* Bi4NiPt (P2/m): r²SCAN+rVV10 ε″ (interband, 0.5 eV) 105, ε″ (interband, 0.75 eV) 46, ε″ (interband, 1 eV) 31, ε″ (interband, 1.25 eV) 25, ε″ (interband, 1.5 eV) 21, ε″ (interband, 2 eV) 24
* B4DyNi (I4/mmm): r2SCAN meta-GGA ε″ (interband, 0.5 eV) 46, ε″ (interband, 0.75 eV) 40, ε″ (interband, 1 eV) 22, ε″ (interband, 1.25 eV) 22, ε″ (interband, 1.5 eV) 21, ε″ (interband, 2 eV) 17
* TiPt2Zn (Pmmn): r2SCAN meta-GGA ε″ (interband, 0.5 eV) 30, ε″ (interband, 0.75 eV) 24, ε″ (interband, 1 eV) 28, ε″ (interband, 1.25 eV) 36, ε″ (interband, 1.5 eV) 31, ε″ (interband, 2 eV) 25
* La3N6Ta2 (I4/mmm): r2SCAN meta-GGA ε″ (interband, 3 eV) 4.5, ε″ (interband, 5 eV) 8.9
* YPt3Si (I4mm): r2SCAN meta-GGA ε″ (interband, 0.5 eV) 42, ε″ (interband, 0.75 eV) 35, ε″ (interband, 1 eV) 36, ε″ (interband, 1.25 eV) 32, ε″ (interband, 1.5 eV) 26, ε″ (interband, 2 eV) 19
* Au3In2Ga (C2/c): r2SCAN meta-GGA ε″ (interband, 0.5 eV) 128, ε″ (interband, 0.75 eV) 61, ε″ (interband, 1 eV) 46, ε″ (interband, 1.25 eV) 43, ε″ (interband, 1.5 eV) 32, ε″ (interband, 2 eV) 19
* Al2CuNi3 (Cmmm): r2SCAN meta-GGA ε″ (interband, 3 eV) 10, ε″ (interband, 5 eV) 11
* Au2Zn9Zr3 (Immm): r2SCAN meta-GGA ε″ (interband, 3 eV) 11, ε″ (interband, 5 eV) 12
* As2BiSr4 (I-42d): r²SCAN+rVV10 ε″ (interband, 3 eV) 10, ε″ (interband, 5 eV) 9.0
* CuNbSi (I4/mmm): r2SCAN meta-GGA ε″ (interband, 3 eV) 17, ε″ (interband, 5 eV) 9.8
* Al4NiRhY2 (Amm2): r2SCAN meta-GGA ε″ (interband, 3 eV) 10, ε″ (interband, 5 eV) 8.2
* Au4Bi3Ga2 (C2/m): r2SCAN meta-GGA ε″ (interband, 0.5 eV) 135, ε″ (interband, 0.75 eV) 87, ε″ (interband, 1 eV) 58, ε″ (interband, 1.25 eV) 45, ε″ (interband, 1.5 eV) 35, ε″ (interband, 2 eV) 27
* Ru3TiZr2 (P4/mmm): r2SCAN meta-GGA ε″ (interband, 3 eV) 28, ε″ (interband, 5 eV) 16
* Nb6PtSn (Pm-3): r2SCAN meta-GGA ε″ (interband, 0.5 eV) 100, ε″ (interband, 0.75 eV) 49, ε″ (interband, 1 eV) 57, ε″ (interband, 1.25 eV) 58, ε″ (interband, 1.5 eV) 48, ε″ (interband, 2 eV) 34
* SmSnZn (P6_3/mmc): r2SCAN meta-GGA ε″ (interband, 3 eV) 16, ε″ (interband, 5 eV) 9.0
* Sc4RhZn (F-43m): r2SCAN meta-GGA ε″ (interband, 3 eV) 11, ε″ (interband, 5 eV) 6.1
* Heusler Au2ErIn: r2SCAN meta-GGA ε″ (interband, 3 eV) 5.4, ε″ (interband, 5 eV) 6.8
* Cu2Mg6Rh (P-3m1): r2SCAN meta-GGA ε″ (interband, 3 eV) 6.9, ε″ (interband, 5 eV) 3.3
* CrNi6Ir (I4/mmm): r2SCAN meta-GGA ε″ (interband, 0.5 eV) 131, ε″ (interband, 0.75 eV) 79, ε″ (interband, 1 eV) 55, ε″ (interband, 1.25 eV) 50, ε″ (interband, 1.5 eV) 39, ε″ (interband, 2 eV) 30
* BeNi (Pm-3m): r2SCAN meta-GGA ε″ (interband, 3 eV) 9.9, ε″ (interband, 5 eV) 5.3
* CN2Ti4 (Cmcm): r2SCAN meta-GGA ε″ (interband, 3 eV) 11, ε″ (interband, 5 eV) 8.6
* MoRh6V (P-6m2): r2SCAN meta-GGA ε″ (interband, 0.5 eV) 63, ε″ (interband, 0.75 eV) 56, ε″ (interband, 1 eV) 43, ε″ (interband, 1.25 eV) 45, ε″ (interband, 1.5 eV) 62, ε″ (interband, 2 eV) 64
* TiVW (P4/nmm): r2SCAN meta-GGA ε″ (interband, 0.5 eV) 73, ε″ (interband, 0.75 eV) 53, ε″ (interband, 1 eV) 39, ε″ (interband, 1.25 eV) 39, ε″ (interband, 1.5 eV) 31, ε″ (interband, 2 eV) 22
* Pd3Au2Sn2 (R-3m): r2SCAN meta-GGA ε″ (interband, 3 eV) 8.3, ε″ (interband, 5 eV) 8.0